| crystal | symmetry | case | functional | result |
|---|---|---|---|---|
| Tl2MnCl2F2 | No. 139 | - | r2SCAN+U+rVV10 | volume 21.3 Å³ per atom |
| Rb4MoS4 | No. 215 | - | SevenNet-l3i5 (machine-learned potential) | volume 35.0 Å³ per atom |
| Sr4Ni | No. 221 | - | DFT (r2SCAN) | Sr 4d PDOS at EF (states/eV/Sr atom) 0.63; Ni 3d PDOS at EF (states/eV/Ni atom) 0.22 |
| cubic barium stannate (100) with a rock-salt magnesium oxide (100) overlayer | - | - | r2SCAN+rVV10 with HSE06 band edges | valence band lineup (MgO measured from BaSnO3) 0.159 eV; conduction band lineup (MgO measured from BaSnO3) 4.27 eV |
| CaMgSi | Pnma | Ca on Mg's site, in the growth that favours it most | r2SCAN with HSE06 band edges | defect formation energy of the 0 charge state for EF at the valence band edge 0.36 eV |
| Hf3Ga2 | P4/mbm | - | PET-OMat-S (machine-learned potential) | Hill shear modulus 66.08 GPa; E_Hill 168.0 GPa; elastic tensor component C11 218.6 GPa; elastic tensor component C12 65.27 GPa; elastic tensor component C13 100.7 GPa; elastic tensor component C33 141.3 GPa |
| WRh6Sn | No. 123 | - | DFT (r2SCAN) | elastic constant C11 403 GPa; elastic constant C12 190 GPa; elastic constant C13 185 GPa; elastic constant C33 373 GPa; elastic constant C44 144 GPa; elastic constant C66 180 GPa |
| SrCuRuO6 | C2 | - | DFT (r2SCAN) | closest Ru–O contact distance 1.75 Å; closest Cu–O contact distance 1.79 Å; closest Sr–O contact distance 2.47 Å |
| Zr4Ga3Ge | No. 25 | - | DFT (r2SCAN) | elastic constant C11 224 GPa; elastic constant C12 101 GPa; elastic constant C13 49.5 GPa; elastic constant C22 187 GPa; elastic constant C23 69.5 GPa; elastic constant C33 286 GPa |
| rock-salt YSb | Fm-3m | - | r2SCAN+rVV10 | magnetization M 0.00 μB/atom |
| PbCd2F6 | No. 12 | - | DFT (r2SCAN) | calculated electronic band gap 3.57 eV |
| KYbSiS4 | No. 4 | - | r2SCAN+D4 | formation energy per atom -1.51 eV atom⁻¹ |